Computed values

1. HfZr2Ir2CuAl3 in Amm2, #38: r2SCAN mean Bader basin volume (Hf) 13.5 Å³, mean Bader basin volume (Zr) 13.5 Å³, mean Bader basin volume (Ir) 28.6 Å³, mean Bader basin volume (Cu) 24.1 Å³, mean Bader basin volume (Al) 10.2 Å³
2. AgHgSI in Pmma, #51, (001) plane strained biaxially by +2.4%, remaining dimensions unchanged: SCAN mean in-plane stress, positive in tension 1.361 GPa